Q: What does r2SCAN+U+rVV10 give for MnAgI$_{4}$ [No. 82]?
A: The net magnetic moment is 4.00 μB per formula unit.

Q: What does r2SCAN+rVV10 give for RhV$_{2}$S$_{4}$Se$_{2}$ [No. 156] (remark: another spin order may be lower)?
A: The net magnetic moment is 1.90 μB per formula unit.

Task: estimate the DFT-r2SCAN result for cubic perovskite CoCaH$_{3}$.
Answer: net magnetic moment 0.00 μB per formula unit

Q: What does r2SCAN+SOC give for MnTe [I-4m2]?
A: The net magnetic moment is 0.00 μB per formula unit.